## CsCl-type CaTl
ab initio molecular dynamics (r²SCAN, at a learned potential's melting point) results
latent heat of melting from ab initio MD: 41.8 kJ/mol
volume change on melting: 12.9 %
solid-phase volume Vs at the calculated Tm (AIMD): 31.71 Å³ per atom
AIMD liquid density at the calculated melting point: 5.67 g/cm³
N(EF) of the liquid at the calculated Tm (AIMD): 0.67 per eV and atom

## intermetallic La8PbBi5 (space group I-4, tetragonal)
ab initio molecular dynamics (r²SCAN+rVV10, at a learned potential's melting point) results
latent heat of melting from ab initio MD: 340 kJ/mol
volume change on melting: 4.9 %
solid-phase volume Vs at the calculated Tm (AIMD): 36.93 Å³ per atom
AIMD liquid density at the calculated melting point: 7.24 g/cm³
mean atomic D_liq at the calculated Tm (ab initio MD): 1.0 10⁻⁵ cm²/s
N(EF) of the liquid at the calculated Tm (AIMD): 0.80 per eV and atom

## intermetallic BaIn4 (space group I4/mmm, tetragonal)
ab initio molecular dynamics (r²SCAN, at a learned potential's melting point) results
latent heat of melting from ab initio MD: 90.5 kJ/mol
volume change on melting: 7.9 %
solid-phase volume Vs at the calculated Tm (AIMD): 32.64 Å³ per atom
AIMD liquid density at the calculated melting point: 5.63 g/cm³
mean atomic D_liq at the calculated Tm (ab initio MD): 2.9 10⁻⁵ cm²/s
N(EF) of the liquid at the calculated Tm (AIMD): 0.54 per eV and atom

## calcium oxide (CaO), temperature: melting, phases: both
ab initio molecular dynamics (r²SCAN, at a learned potential's melting point) results
latent heat of melting from ab initio MD: 83.0 kJ/mol
AIMD relative volume change upon melting: 22.1 %
AIMD liquid density at the calculated melting point: 2.37 g/cm³
mean atomic D_liq at the calculated Tm (ab initio MD): 8.7 10⁻⁵ cm²/s
N(EF) of the liquid at the calculated Tm (AIMD): 0.04 per eV and atom

## intermetallic NdPtAl3 (space group I4mm, tetragonal)
ab initio molecular dynamics (r²SCAN+rVV10, at a learned potential's melting point) results
latent heat of melting from ab initio MD: 141.0 kJ/mol
volume change on melting: 4.3 %
solid-phase volume Vs at the calculated Tm (AIMD): 20.79 Å³ per atom
AIMD liquid density at the calculated melting point: 6.44 g/cm³
N(EF) of the liquid at the calculated Tm (AIMD): 0.49 per eV and atom

## Ca2PdGa3 (space group Cm)
ab initio molecular dynamics (r²SCAN, at a learned potential's melting point) results
latent heat of melting from ab initio MD: 108.0 kJ/mol
volume change on melting: 7.6 %
solid-phase volume Vs at the calculated Tm (AIMD): 22.12 Å³ per atom
AIMD liquid density at the calculated melting point: 4.60 g/cm³
mean atomic D_liq at the calculated Tm (ab initio MD): 0.8 10⁻⁵ cm²/s
N(EF) of the liquid at the calculated Tm (AIMD): 0.46 per eV and atom

## terbium cadmium germanide Tb2CdGe2 (space group P4/mbm, tetragonal)
ab initio molecular dynamics (r²SCAN, at a learned potential's melting point) results
latent heat of melting from ab initio MD: 146.5 kJ/mol
volume change on melting: 9.3 %
solid-phase volume Vs at the calculated Tm (AIMD): 24.14 Å³ per atom
AIMD liquid density at the calculated melting point: 7.24 g/cm³
mean atomic D_liq at the calculated Tm (ab initio MD): 1.2 10⁻⁵ cm²/s
N(EF) of the liquid at the calculated Tm (AIMD): 0.54 per eV and atom

## barium platinum germanide BaPtGe (space group P213, cubic)
ab initio molecular dynamics (r²SCAN, at a learned potential's melting point) results
latent heat of melting from ab initio MD: 104.1 kJ/mol
volume change on melting: 12.0 %
solid-phase volume Vs at the calculated Tm (AIMD): 27.70 Å³ per atom
AIMD liquid density at the calculated melting point: 7.23 g/cm³
mean atomic D_liq at the calculated Tm (ab initio MD): 1.8 10⁻⁵ cm²/s
N(EF) of the liquid at the calculated Tm (AIMD): 0.51 per eV and atom

## intermetallic BaAl4 (space group I4/mmm, tetragonal)
ab initio molecular dynamics (r²SCAN, at a learned potential's melting point) results
latent heat of melting from ab initio MD: 119.0 kJ/mol
volume change on melting: 11.4 %
solid-phase volume Vs at the calculated Tm (AIMD): 25.26 Å³ per atom
AIMD liquid density at the calculated melting point: 2.90 g/cm³
mean atomic D_liq at the calculated Tm (ab initio MD): 3.6 10⁻⁵ cm²/s
N(EF) of the liquid at the calculated Tm (AIMD): 0.49 per eV and atom

## ZrIrZn (space group Cmcm)
ab initio molecular dynamics (r²SCAN, at a learned potential's melting point) results
latent heat of melting from ab initio MD: 90.9 kJ/mol
volume change on melting: 4.3 %
solid-phase volume Vs at the calculated Tm (AIMD): 17.95 Å³ per atom
AIMD liquid density at the calculated melting point: 10.31 g/cm³
mean atomic D_liq at the calculated Tm (ab initio MD): 1.0 10⁻⁵ cm²/s
N(EF) of the liquid at the calculated Tm (AIMD): 0.61 per eV and atom

## intermetallic PrPdBi (space group F-43m, cubic)
ab initio molecular dynamics (r²SCAN, at a learned potential's melting point) results
latent heat of melting from ab initio MD: 107.4 kJ/mol
volume change on melting: 3.9 %
solid-phase volume Vs at the calculated Tm (AIMD): 28.96 Å³ per atom
AIMD liquid density at the calculated melting point: 8.39 g/cm³
mean atomic D_liq at the calculated Tm (ab initio MD): 2.5 10⁻⁵ cm²/s
N(EF) of the liquid at the calculated Tm (AIMD): 0.52 per eV and atom

## BaMg4Si3 (space group P4/mmm)
ab initio molecular dynamics (r²SCAN, at a learned potential's melting point) results
latent heat of melting from ab initio MD: 240.0 kJ/mol
volume change on melting: 10.8 %
solid-phase volume Vs at the calculated Tm (AIMD): 24.61 Å³ per atom
AIMD liquid density at the calculated melting point: 2.43 g/cm³
mean atomic D_liq at the calculated Tm (ab initio MD): 3.8 10⁻⁵ cm²/s
N(EF) of the liquid at the calculated Tm (AIMD): 0.39 per eV and atom